Simulation summary

| formula | system | functional | remark | shift of the electron barrier (doped less clean) [eV] |
|---|---|---|---|---|
| Te in place of As at the interface of Ag(110) on GaAs(110) | 0.73×10¹⁴ per cm² | r2SCAN | an idealized interface; this method failed its lab check on Si and Ge | -0.02 |
| TiSi(001)/Si(111) interface with N substituted for Si | 0.49×10¹⁴ per cm² | r2SCAN | another sort of site lies lower; an idealized interface; this method failed its lab check | -0.04 |
| NiSi(100)/Si(111) interface with Bi substituted for Si | 1.3×10¹⁴ per cm² | r2SCAN | an idealized interface; this method failed its lab check | 0.01 |
| B_Ge or B_Si substitutional defect at the C49-TiSi2(010)/Si0.5Ge0.5(001) interface | 0.81×10¹⁴ per cm² | r2SCAN | another sort of site lies lower; the Fermi level reaches a band edge; an idealized interface; this method failed its lab check | 0.24 |
| Y3Ge5(0001)/Ge(111) interface with P substituted for Ge | 1.2×10¹⁴ per cm² | HSE06 | the Fermi level reaches a band edge; a coarse k-mesh; an idealized interface; the same calculation in r2SCAN failed its lab check | -0.07 |
| P in place of Si at the interface of NiSi(100) on Si(111) | 0.65×10¹⁴ per cm² | r2SCAN | an idealized interface; this method failed its lab check | -0.02 |